At the r2SCAN level, LiGeON (Pnma) shows a mass density of 4.15 g/cm³, a ΔE vs. competing phases of 35 meV per atom and a cohesive energy (E<sub>coh</sub>) of 4.55 eV atom⁻¹.
According to r2SCAN, Ta<sub>2</sub>ZnS<sub>4</sub> (Pnnm) has a mass density of 7.58 g/cm³, a ΔE vs. competing phases of 48 meV per atom and a cohesive energy (E<sub>coh</sub>) of 5.27 eV atom⁻¹.
At the r2SCAN level, NiRbBr<sub>3</sub> (P6<sub>3</sub>/mmc) shows a mass density of 4.35 g/cm³, a ΔE vs. competing phases of -18 meV per atom and a cohesive energy (E<sub>coh</sub>) of 3.11 eV atom⁻¹.
According to r²SCAN+rVV10, VAgO<sub>3</sub> (R3c) has a mass density of 6.25 g/cm³, a ΔE vs. competing phases of 76 meV per atom and a cohesive energy (E<sub>coh</sub>) of 5.14 eV atom⁻¹. Experiment gives VAgO3 (orthorhombic) a density of 5200 kg/m³, or 5.2 g/cm³.
At the r2SCAN level, ZrMg<sub>2</sub> (P-3m1) shows a mass density of 3.45 g/cm³, a ΔE vs. competing phases of 67 meV per atom, a cohesive energy (E<sub>coh</sub>) of 2.99 eV atom⁻¹ and a DOS at the Fermi level of 0.51 per eV per atom.
According to r2SCAN, TiMgLa<sub>2</sub>O<sub>6</sub> (P2<sub>1</sub>/c) has a mass density of 6.06 g/cm³, a ΔE vs. competing phases of -29 meV per atom and a cohesive energy (E<sub>coh</sub>) of 6.70 eV atom⁻¹.
According to r²SCAN+rVV10, BiInTe (R-3m) has a mass density of 6.80 g/cm³, a ΔE vs. competing phases of 43 meV per atom, a cohesive energy (E<sub>coh</sub>) of 2.81 eV atom⁻¹ and a DOS at the Fermi level of 0.05 per eV per atom.
According to r2SCAN, UAl<sub>2</sub>SrO<sub>6</sub> (Pmn2<sub>1</sub>) has a mass density of 7.43 g/cm³, a ΔE vs. competing phases of 71 meV per atom and a cohesive energy (E<sub>coh</sub>) of 6.51 eV atom⁻¹.
At the r²SCAN+rVV10 level, CsLiZnS2 (I-4m2) shows a mass density of 3.96 g/cm³, a ΔE vs. competing phases of -46 meV per atom and a cohesive energy (E<sub>coh</sub>) of 3.40 eV atom⁻¹.
At the r²SCAN+rVV10 level, Cd2(PO4)(OH) (P21/m) shows a mass density of 5.16 g/cm³, a ΔE vs. competing phases of 48 meV per atom and a cohesive energy (E<sub>coh</sub>) of 4.34 eV atom⁻¹.
At the r2SCAN level, Rh<sub>6</sub>SrAs<sub>4</sub> (P-6m2) shows a mass density of 9.57 g/cm³, a ΔE vs. competing phases of 15 meV per atom, a cohesive energy (E<sub>coh</sub>) of 4.85 eV atom⁻¹ and a DOS at the Fermi level of 0.48 per eV per atom.
According to vdW-DF-cx, ZnHgI<sub>4</sub> (P2<sub>1</sub>/m) has a mass density of 5.67 g/cm³ and a ΔE vs. competing phases of 2 meV per atom.
According to r2SCAN, ZnMg<sub>3</sub> (Cmcm) has a mass density of 2.87 g/cm³, a ΔE vs. competing phases of 10 meV per atom, a cohesive energy (E<sub>coh</sub>) of 1.70 eV atom⁻¹ and a DOS at the Fermi level of 0.34 per eV per atom. When ZnMg3 (amorphous) is measured, the density is 2.65 g/cm³ (metallic glass).
According to r2SCAN, blossite (V<sub>2</sub>Cu<sub>2</sub>O<sub>7</sub>) has a mass density of 4.03 g/cm³, a ΔE vs. competing phases of 8 meV per atom and a cohesive energy (E<sub>coh</sub>) of 5.25 eV atom⁻¹. Experiment gives it a density of 3.969 g/cm³ (α, single crystal, measured density).
According to PBE, Mo<sub>3</sub>ThC<sub>4</sub> (Pm-3n) (spin polarization neglected) has a mass density of 8.77 g/cm³, a cohesive energy (E<sub>coh</sub>) of 6.51 eV atom⁻¹ and a DOS at the Fermi level of 1.22 per eV per atom.
At the r2SCAN level, AgBaSb<sub>2</sub> (P4/nmm) shows a mass density of 6.49 g/cm³, a ΔE vs. competing phases of 92 meV per atom, a cohesive energy (E<sub>coh</sub>) of 3.10 eV atom⁻¹ and a DOS at the Fermi level of 0.76 per eV per atom.